Computed values

With PET-OMat-S (machine-learned potential), we obtain for In2 Ni6 Sb1 Sn1 (space group Pmm2, orthorhombic) a unit cell volume of 158.3 Å³, a number of atoms in the cell of 10 and a volume per atom of 15.83 Å³.
With PBEsol, we obtain for Rb2CuAuI4Br2 (space group Fmmm) a unit cell volume of 1393 Å³ and a number of formula units Z of 4.
Calculations on A15 V3Si (space group Pm-3n) with HSE12s yield a cell volume V of 100.9 Å³ and a number of atoms in the cell of 8.
With r²SCAN, we obtain for Li5 O4 Y1 (space group P2/m, monoclinic) a unit-cell volume (Z = 1) of 97.20 Å³.